AuLi₃ (space group Pm-3m) was studied in MS-B86bl, where its E_form equals -0.4 eV atom⁻¹. AlCd₃O₆Sc (space group R3m) was studied in MACE-MPA-0 (machine-learned potential), where its E_form equals -2.1 eV atom⁻¹. Within AM05, AlRe₅ (space group Cmmm) is found to have an E_form of 0.1 eV atom⁻¹. Within r²SCAN, GaMg₉Sn₂ (space group P4/mmm) is found to have an E_form of -0.1 eV atom⁻¹. CuSnTi (space group P6₃/mmc) was studied in r²SCAN, where its E_form equals -0.2 eV atom⁻¹. CaLa₆Rh₄ (space group P1) was studied in r²SCAN, where its E_form equals -0.6 eV atom⁻¹. Within r2SCAN+rVV10, Cl₆In₂SnSr (space group R3) is found to have an E_form of -1.6 eV atom⁻¹. InGa3PSb3 (space group Cm) was studied in optB86b-vdW (remark: doubtful: it includes the strain energy of another functional's geometry), where its E_form equals 0.0 eV atom⁻¹. InGa10N11 (space group Imm2) was studied in r²SCAN, where its E_form equals -0.6 eV atom⁻¹. Within r²SCAN, CuGaIrRh (space group F-43m) is found to have an E_form of -0.3 eV atom⁻¹. NaLi5At6 (space group C2/m) was studied in r2SCAN+rVV10, where its E_form equals -1.2 eV atom⁻¹. Within r2SCAN+rVV10, FeNiCl6 (space group P-31m) is found to have an E_form of -0.9 eV atom⁻¹. Within r2SCAN+U, H₄O₉P₂V (space group P4/ncc) is found to have an E_form of -2.0 eV atom⁻¹. ordered AlAs₀.₅Sb₀.₅ (space group P3m1) was studied in r²SCAN, where its E_form equals -0.4 eV atom⁻¹. Within PET-OMat-S+D3(BJ) (machine-learned potential), ordered Ga₀.₆Al₀.₄As₀.₈Sb₀.₂ (space group R3m) is found to have an E_form of -0.2 eV atom⁻¹. Within r²SCAN, O₁₂Pu₃Rb₂Ru (space group P2) is found to have an E_form of -2.3 eV atom⁻¹. Within GGA-PBEsol, Ga₅InP₃Sb₃ (space group P3m1) is found to have an E_form of -0.1 eV atom⁻¹. HfTiPd2 (space group P4/mmm) was studied in r²SCAN, where its E_form equals -0.6 eV atom⁻¹. B₂F₂O₃Sr (space group P31m) was studied in r²SCAN, where its E_form equals -3.2 eV atom⁻¹. ordered Hf₀.₅Ti₂.₅Sn₂ (space group P4/m) was studied in HSE (remark: doubtful: it includes the strain energy of another functional's geometry), where its E_form equals -0.3 eV atom⁻¹. B₄VW₃ (space group Pmm2) was studied in r²SCAN, where its E_form equals -0.5 eV atom⁻¹. AgInSTe (space group R3m) was studied in GGA-PBEsol, where its E_form equals -0.2 eV atom⁻¹. Within LAK, HfO₄V (space group P4/nmm) (remark: doubtful: it includes the strain energy of another functional's geometry) is found to have an E_form of -3.1 eV atom⁻¹. C₁₃H₁₈N₂O₅ (space group P-1) was studied in r2SCAN+rVV10, where its E_form equals -0.4 eV atom⁻¹.